crystal  space group  functional  result
Ag1 Br8 Cu2 K3  P-3m1, trigonal  r2SCAN+U+rVV10  volume of the unit cell (14 atoms) 422.1 Å³
InGaAs2  R-3m  HSE06 hybrid DFT  unit-cell volume (hexagonal axes) 627.3 Å³; number of formula units Z 6
Li1 Mn1 O4 P1  I-4, tetragonal  PET-OMat-S (machine-learned potential)  unit cell volume (Z = 2) 182.2 Å³
Al1 Mn3 Ni1 Zn1  P3m1, trigonal  r2SCAN meta-GGA  volume of the conventional unit cell (6 atoms) 82.20 Å³; volume per atom 13.70 Å³